Calculated properties

crystal, space group, method, remark, result
"amorphous arsenic-selenium-sulfur (40 at.% As, 10 at.% Se and 50 at.% S)", -, r²SCAN+rVV10, a learned potential made the glass, vibrational entropy at 300 K 4.26 k_B per atom; zero-point energy 35.3 meV/atom
ZrPdGe, "P63mc, No. 186", PBEsol+DMFT, -, electronic heat capacity coefficient γ 2.250 mJ/(mol K²)